First-principles data

Compound & Symmetry & Method & Result \\
\hline
LuNi2B2C & I4/mmm & BEEF-vdW & unit cell volume (12 atoms) 128.5 Å³ \\
orthorhombic La$_{4}$AlSn$_{8}$ & Pmm2 & DFT (r2SCAN) & unit cell volume 377.5 Å³; number of formula units Z 1 \\
orthorhombic Ta$_{13}$W$_{6}$Pb & Cmcm & r2SCAN+rVV10 & unit cell volume 1420 Å³; number of formula units Z 4 \\
rhombohedral Sc$_{4}$Pd$_{2}$AuIn & R$\bar{3}$m & DFT-PBEsol & unit cell volume (hexagonal axes) 452.8 Å³; number of atoms in the cell 24; volume per atom 18.87 Å³ \\
monoclinic SrLaCrRuO$_{6}$ & P2$_{1}$ & DFT (r2SCAN) & unit cell volume (Z = 2) 238.0 Å³; volume per atom 11.90 Å³ \\
monoclinic AuAsTe$_{4}$ & C2/m & SCAN+rVV10 & unit cell volume 309.8 Å³; number of atoms in the cell 12 \\
15R-zinc monosulfide & R3m & PET-OMat-S+D3(BJ) (machine-learned potential) & unit cell volume (hexagonal axes) 584.0 Å³; number of formula units Z 15; volume per atom 19.47 Å³ \\
orthorhombic Fe$_{2}$Co$_{3}$Pd$_{3}$ & Pmmm & EAM (force field) & unit cell volume 102.6 Å³; number of formula units Z 1; volume per atom 12.82 Å³ \\
PbGe & F-43m & DFT (LDA) & unit cell volume 249.8 Å³; number of atoms in the cell 8 \\
monoclinic GeO$_{2}$ (germanium(IV) oxide) & C2/m & r2SCAN0 & unit cell volume (Z = 6) 171.1 Å³ \\
YRu3B2 & P6/mmm & DFT-PBEsol & unit cell volume 77.10 Å³; number of formula units Z 1; volume per atom 12.85 Å³ \\
orthorhombic MgIn$_{2}$S$_{4}$ (magnesium thioindate) & Pnma & DFT (r2SCAN) & unit cell volume (28 atoms) 630.8 Å³; volume per atom 22.53 Å³ \\
Sr2TiSnO6 & Fm-3m & DFT-PBEsol & unit cell volume (Z = 4) 503.1 Å³; volume per atom 12.58 Å³ \\
tetragonal YCu$_{2}$C$_{2}$ & I4/mmm & DFT (r2SCAN) & unit cell volume (10 atoms) 142.2 Å³; volume per atom 14.22 Å³ \\
InGa(BO3)2 & R-3 & r2SCAN+rVV10 & unit cell volume (hexagonal axes) 282.6 Å³; number of atoms in the cell 30 \\
trigonal Al$_{5}$GaN$_{4}$As$_{2}$ & P31m & BLYP & unit cell volume 181.4 Å³; number of formula units Z 1; volume per atom 15.11 Å³ \\